monoclinic Ag1 Ga2 Na1 S2 Te2 (C2, no. 5)
functional: DFT-r2SCAN
remark: doubtful: two programs disagree under PBEsol
cell parameter along the b axis: 10.65 Å
avg. NN distance at the Ga site (2 neighbors): 2.305 Å